Computed values

NaSr₂LaTe₄ in P2/m
functional: DFT-r2SCAN
conventional cell volume: 289.0 Å³
number of atoms in the cell: 8

V2Pt3 in I4/mmm
functional: DFT-r2SCAN
unit cell volume (Z = 2): 142.9 Å³

antiperovskite Ca3SnO in Pm-3m
functional: MACE-MPA-0 (machine-learned potential)
volume of the conventional unit cell (Z = 1): 115.5 Å³

bcc Cr
functional: DFT-PBEsol
unit cell volume: 22.22 Å³
number of atoms in the cell: 2
volume per atom: 11.11 Å³

YHI₂ in R3m
functional: HSE06+D3(BJ)
volume of the unit cell (hexagonal axes, 12 atoms): 298.9 Å³

ScTa3N4 in Pm-3m
functional: DFT-r2SCAN
cell volume V: 85.20 Å³
number of formula units Z: 1

Hf₄InC₂Sb in P6̄m2
functional: PET-OMat-S (machine-learned potential)
cell volume (8 atoms): 141.2 Å³
volume per atom: 17.65 Å³

Ca₃Al₂P₄ in C2/c
functional: DFT-r2SCAN
unit cell volume: 801.4 Å³
number of formula units Z: 4